Simulation summary

tetragonal LiZnBe5BO8 (P-42m, tetragonal) | PBE0 | PBE0 band gap: 7.98 eV